Calculated properties

* InGaO3(11-20)/Cu3TaTe4(100) stack: r2SCAN+rVV10 with HSE06 band edges band offset VBM(InGaO3) − VBM(Cu3TaTe4) -1.94 eV, band offset CBM(InGaO3) − CBM(Cu3TaTe4) -0.281 eV